First-principles data

crystal & space group & system & method & remark & result \\
\hline
TaNbMo2 & P4/mmm & - & rSCAN & - & density of states within about 0.2 eV of the Fermi energy 0.623 states/eV per atom; mean Fermi speed 6.947 10⁵ m/s \\
CsRbHCl & R3m, No. 160 & - & r2SCAN+rVV10 & - & E(VB) − E(VB−1) 2.10 eV \\
intermetallic Sr₃Zn₄Al₄ & I4̄3m, No. 217 & - & r²SCAN & - & modulus of rigidity (G) 28.4 GPa; elastic modulus (E) 71.6 GPa; Poisson's ratio σ 0.26; calculated density 4.13 g/cc; B 49.8 GPa; A^U 0.69 \\
lithium silver indium iodide (LiAgIn₂I₄) & P2/m, No. 10 & - & r2SCAN+rVV10 & - & average Bader charge of Li 0.91 e; average Bader charge of Ag 0.40 e; average Bader charge of In 0.62 e; average Bader charge of I -0.64 e \\
BaAlGaSiSe6 & P1 & - & SOGGA11 & doubtful: it includes the strain energy of another functional's geometry & heat of formation -0.83 eV/atom \\
C16H14N2O3S2 & P-1 & - & r2SCAN+rVV10 & - & heat of formation -0.14 eV/atom \\
scandium zirconium nitride (Sc₃Zr₂N₄) & R3̄m, No. 166 & - & r²SCAN & - & Fermi-level density of states 0.32 per eV per atom \\
C₂₈H₂₈N₄O₂S₂ & P1̄, No. 2 & - & r2SCAN+rVV10 & - & formation energy relative to the convex hull 204 meV/atom; E_coh 4.95 eV/atom; calculated density 1.40 g/cc \\
rubidium protactinium uranium sulfide (Rb₃Pa₃US₈) & R3̄m, No. 166 & - & r2SCAN+rVV10 & - & magnetic moment 0.53 μB/atom \\
R-3c NdAlO3(11-20) on I-42d CuGaS2(110) & - & - & r2SCAN+rVV10 & - & interface separation energy 0.724 J m-2; minimum atom–atom distance between film and substrate 1.94 angstrom; interfacial dipole shift -1.10 eV \\
α-PbO2-type GeO2 & Pbcn & O vacancy & r2SCAN with HSE06 band edges & further charges may be stable & (0/2+) transition level above the valence band 2.79 eV; (0/2+) transition level below the conduction band 1.19 eV \\
DyBi₂O₄I & P4/mmm, No. 123 & 300 K & r²SCAN & - & median speed of heat-carrying phonons along the lowest-κ direction 1.5 km s⁻¹; median heat-carrier lifetime in the least thermally conductive direction 42 ps \\
La2NiCoO6 & R-3 & - & r2SCAN+U & - & slope of E_g versus pressure 2.8 meV/GPa; computed bandgap volume deformation potential α_V -0.49 eV; computed dE_g^dir/d ln V -1.36 eV; d(log moment)/d(log volume) 0.76; B 177 GPa \\
LaAuS2 & Pnnm & - & r2SCAN and r2SCAN+rVV10 & - & wavenumber of the highest-lying longitudinal polar phonon 341 cm⁻¹ \\
intermetallic Au₂InGa₃ & P4̄m2, No. 115 & - & r²SCAN & - & mean interband ε″ (800–2500 nm) 34 \\
CuFe₂(AsO₄)₂(OH)₂ & P1̄, No. 2 & - & r2SCAN+U & - & principal component of the electric field gradient at the copper site -16.0 ×10²¹ V/m²; Cu-site field-gradient asymmetry parameter 0.10; magnitude of C_Q(Cu) 85.2 MHz; highest zero-field quadrupole resonance frequency of the Cu nuclei 42.7 MHz; principal component of the electric field gradient at the iron site -1.41 ×10²¹ V/m²; Fe-site field-gradient asymmetry parameter 0.98 \\
intermetallic SrScMgPt₂ & I4̄m2, No. 119 & - & r²SCAN & - & modulus of rigidity (G) 30.2 GPa; elastic modulus (E) 80.6 GPa; Poisson's ratio σ 0.34; calculated density 8.12 g/cc; B 81.2 GPa; A^U 0.27 \\
intermetallic WIr₂ & Cmcm, No. 63 & - & the RPA on formation and cohesion (on r2SCAN's orbitals) & - & ΔE_f^RPA -0.34 eV/atom; RPA cohesive energy 7.98 eV/atom \\
intermetallic Zr₅CdPb₃ & P6₃/mcm, No. 193 & - & r²SCAN & - & N_4d(E_F) of Zr in states/(eV·Zr atom) 1.01; N_4d(E_F) of Cd in states/(eV·Cd atom) 0.013; N_6s(E_F) of Pb in states/(eV·Pb atom) 0.010; N_6p(E_F) of Pb in states/(eV·Pb atom) 0.12 \\
cadmium manganese sulfide (Cd₂MnS₃) & P6₃mc, No. 186 & - & PBEsol+SOC & not the ground state & magnetic moment 0.83 μB/atom \\
PtC₄N₂H₁₆Cl₆ & Immm, No. 71 & - & r2SCAN + spin-orbit coupling & - & VB spin splitting 0.00 meV; valence-band spin-splitting coefficient α 0.00 eV Å; energy separation of the spin-split conduction bands 0.00 meV; spin-splitting parameter α of the conduction band 0.00 eV Å \\
Sr4PSbICl & P1 & - & r²SCAN & - & heat of formation -1.72 eV/atom \\
La2Ni2In3 & C2/m & - & r²SCAN & - & interband contribution to ε_2 at 3 eV 12; interband contribution to ε_2 at 5 eV 7.3 \\
calcium aluminum sulfide (CaAl₂S₄) & Pnma, No. 62 & - & r²SCAN & - & average Bader volume of Ca 13.6 Å3; average Bader volume of Al 5.1 Å3; average Bader volume of S 31.8 Å3 \\
intermetallic KRhGa₂ (001) & P4/nmm, No. 129 & - & r2SCAN+rVV10 & - & work function Φ 2.57 eV \\
radium magnesium silicide (RaMgSi) & P4/nmm, No. 129 & - & r²SCAN & - & plasma frequency 1.14 eV; √⟨v_F²⟩ 4.05 ×10⁵ m/s; λ × ρ_0 167 ×10⁻¹⁶ Ω m²; minimum plasma energy ħω_p 0.73 eV; largest principal plasma frequency 1.29 eV; ρλ along the most favorable axis 139 ×10⁻¹⁶ Ω m² \\
Ca₂HgO₂Cl₂ & C2/m, No. 12 & - & r²SCAN & - & elastic constant C44 29.4 GPa; elastic constant C55 14.1 GPa; elastic constant C66 9.9 GPa; elastic constant C15 -17.4 GPa; elastic constant C25 -1.2 GPa; elastic constant C35 -8.4 GPa \\
SrRhIrGe2 & I-4m2 & - & r²SCAN & - & d_NN(Ir–Ge) 2.45 angstrom; d_NN(Rh–Ge) 2.45 angstrom; d_NN(Sr–Ge) 3.29 angstrom \\
C₃Se₂ & Cmce, No. 64 & constrained to the C₃S₂ lattice & rev-vdW-DF2 & doubtful & electron effective mass m* 0.89 m0 \\
Rb2Te2 & P-62m & - & r2SCAN+rVV10 & - & V/N 46.6 Å³/atom \\
RbSnSeS₂ & P1̄, No. 2 & - & r2SCAN+rVV10 & - & computed minimum direct energy gap 1.82 eV; computed E_gap with SO coupling 1.54 eV \\
PbVO3Cl & Pnma & electrons & r2SCAN + spin-orbit coupling & - & Seebeck coefficient at 600 K and a carrier concentration of 1e+18 cm⁻³ -739 μV K⁻¹; Seebeck coefficient at 600 K and a carrier concentration of 1e+19 cm⁻³ -541 μV K⁻¹; Seebeck coefficient at 600 K and a carrier concentration of 1e+20 cm⁻³ -342 μV K⁻¹; Seebeck coefficient at 600 K and a carrier concentration of 1e+21 cm⁻³ -142 μV K⁻¹ \\